Simulation summary

Ga3RhSr (space group I4mm)
functional: PBEsol+DMFT
electronic heat capacity coefficient: 6.980 mJ/(mol K²)

TmPdAs (space group Pnma)
functional: r²SCAN
formation energy relative to the convex hull: 8 meV/atom
DOS(EF): 0.015 per eV per atom
γ_band: 0.09 mJ/(mol K²)
mass density: 10.46 g/cm3

Cu10HfCa (space group Pmmm)
functional: r²SCAN
formation energy relative to the convex hull: 57 meV/atom
E_coh: 4.02 eV per atom
DOS(EF): 0.53 per eV per atom
γ_band: 14.9 mJ/(mol K²)
mass density: 8.39 g/cm3
ΔHf (incl. SOC): -0.067 eV per atom

MnCuNaSe3 (space group P2_1/m)
functional: r²SCAN
formation energy relative to the convex hull: 18 meV/atom
E_coh: 3.36 eV per atom
DOS(EF): 0.32 per eV per atom
γ_band: 4.56 mJ/(mol K²)
mass density: 5.03 g/cm3

PdLa2Si3 (space group P6/mmm)
functional: r²SCAN
formation energy relative to the convex hull: 0.0 meV/atom
E_coh: 5.31 eV per atom
DOS(EF): 0.52 per eV per atom
γ_band: 7.38 mJ/(mol K²)
mass density: 5.88 g/cm3

HgAgRbBr5 (space group C2/c)
functional: r²SCAN+rVV10
formation energy relative to the convex hull: 67 meV/atom
E_coh: 2.31 eV per atom
DOS(EF): 0.24 per eV per atom
γ_band: 4.56 mJ/(mol K²)
mass density: 4.99 g/cm3
ΔHf (incl. SOC): -0.789 eV per atom

Cu3BaO4 (space group Cmmm)
functional: PBEsol+DMFT
electronic heat capacity coefficient: 24.184 mJ/(mol K²)

Pt6BaSi4 (space group P1)
functional: r²SCAN
formation energy relative to the convex hull: 100 meV/atom
E_coh: 5.77 eV per atom
DOS(EF): 0.33 per eV per atom
γ_band: 8.6 mJ/(mol K²)
mass density: 11.53 g/cm3
ΔHf (incl. SOC): -0.756 eV per atom

NbZr3Sc2N6 (space group C2/m)
functional: r²SCAN
formation energy relative to the convex hull: 54 meV/atom
E_coh: 6.95 eV per atom
DOS(EF): 0.25 per eV per atom
γ_band: 7.2 mJ/(mol K²)
mass density: 6.48 g/cm3

LiUTiS4 (space group Imma)
functional: r²SCAN
formation energy relative to the convex hull: 35 meV/atom
E_coh: 5.05 eV per atom
DOS(EF): 0.47 per eV per atom
γ_band: 7.77 mJ/(mol K²)
mass density: 4.56 g/cm3
ΔHf (incl. SOC): -1.691 eV per atom

Ga4IrY (space group Pmma)
functional: r²SCAN
formation energy relative to the convex hull: 97 meV/atom
E_coh: 4.38 eV per atom
DOS(EF): 0.28 per eV per atom
γ_band: 4.02 mJ/(mol K²)
mass density: 8.67 g/cm3
ΔHf (incl. SOC): -0.610 eV per atom

PtRu (space group P-6m2), (11-20) surface, 4.1 Å thick film
functional: PBEsol+DMFT
electronic heat capacity coefficient: 14.352 mJ/(mol K²)